compound & symmetry & functional & result \\
\hline
SrIrSi3 & I4mm & DFT-r2SCAN & NN Ir–Si separation 2.39 Å; NN Sr–Si separation 3.17 Å \\
C16H10CdN6S2 & P-1 & r2SCAN+rVV10 & NN C–H separation 1.08 Å; NN C–N separation 1.17 Å; dNN(N–N) 1.33 Å; dNN(C–C) 1.38 Å; NN C–S separation 1.64 Å; NN Cd–N separation 2.29 Å \\
BiAsO4 (bismuth arsenate) & Pmn2_1 & DFT-r2SCAN & NN As–O separation 1.67 Å; NN Bi–O separation 2.29 Å \\
P2PtTi2 & P6_3/mmc & DFT-r2SCAN & NN Pt–P separation 2.22 Å; NN Ti–P separation 2.53 Å \\